First-principles data

crystal, space group, method, result
AuZn₃, Pmmn, DFT-r2SCAN, density of states at the Fermi level with spin-orbit coupling 0.21 per eV per atom
Hf₂Pt₂In, P4/mbm, DFT-r2SCAN, density of states at the Fermi level with spin-orbit coupling 0.39 per eV per atom
Pt₇ZnSi₂, I4/mmm, DFT-r2SCAN, density of states at the Fermi level with spin-orbit coupling 0.42 per eV per atom; atomization energy per atom with SOC 5.26 eV per atom
Zr₃PbO, Cmcm, DFT-r2SCAN, density of states at the Fermi level with spin-orbit coupling 0.72 per eV per atom